formula	theory	free path beyond which half of the heat is carried at 300 K by the Boltzmann equation in HSE06 [nm]	mean lattice thermal conductivity with one isotope of each element at 300 K by the Boltzmann equation in HSE06 [W/(m K)]	share of the heat-carrying phonons' scattering that is by four-phonon collisions at 300 K by the Boltzmann equation in HSE06 [%]
warwickite MgScO(BO₃)	HSE06 hybrid DFT	18.1	5.38	13.5